Computed values

1. orthorhombic CsPbBr3 (space group Pnma): HSE06 hybrid DFT unit cell volume (Z = 4) 790.6 Å³, volume per atom 39.53 Å³
2. SnCa3Ge5P6 (space group Cm, monoclinic): PET-OMat-S (machine-learned potential) cell volume V 661.7 Å³, number of formula units Z 2